{"formula": "Hg6TeSe5", "sg": "P1", "xc": "PBEsol", "cell volume V [Å³]": 313.5, "number of formula units Z": 1}
{"formula": "Hf3Pt2PdZnIn2", "sg": "Amm2", "xc": "PBEsol", "unit-cell volume [Å³]": 324.4, "number of formula units Z": 2, "volume per atom [Å³]": 18.02}
{"formula": "Ti7W8", "sg": "P42/mnm", "xc": "revTPSS", "unit cell volume (Z = 2) [Å³]": 483.6, "volume per atom [Å³]": 16.12}
{"formula": "In8P5As3", "sg": "Pm", "xc": "LDA", "unit-cell volume [Å³]": 413.7, "number of formula units Z": 1}
{"formula": "K2BeSe2", "sg": "Ibam", "xc": "r2SCAN+rVV10", "cell volume (Z = 4) [Å³]": 523.2}
{"formula": "Rh6IrCu", "sg": "C2/m", "xc": "r2SCAN", "cell volume V (16 atoms) [Å³]": 217.0}
{"formula": "Cr7Ge", "sg": "Pm-3", "xc": "HSE06", "unit cell volume (8 atoms) [Å³]": 91.42}
{"formula": "AuAgSc2", "sg": "Fm-3m", "xc": "PBEsol", "volume of the unit cell (16 atoms) [Å³]": 304.8}
{"formula": "chalcopyrite CdSnP2", "xc": "AM05", "unit cell volume [Å³]": 402.6, "number of formula units Z": 4}
{"formula": "VCrIr3Fe3", "sg": "P-6m2", "xc": "MACE-MPA-0 (machine-learned potential)", "volume of the conventional unit cell [Å³]": 103.5, "number of atoms in the cell": 8}
{"formula": "HfCuGa", "sg": "P-6m2", "xc": "PBEsol", "unit cell volume [Å³]": 94.66, "number of atoms in the cell": 6, "volume per atom [Å³]": 15.78}
{"formula": "wurtzite AlSb", "xc": "PBEsol", "unit-cell volume (4 atoms) [Å³]": 117.3, "volume per atom [Å³]": 29.32}